Calculated properties

PBEsol predicts that a (210) slab of MgAuIn (space group F$\bar{4}$3m) has an electron work function of 4.11 eV.
r2SCAN gives a (10$\bar{1}$1) slab of Mg$_{15}$Si (space group P$\bar{6}$m2) (Mg$_3$Si termination above 4 Mg) an electron work function of 3.74 eV.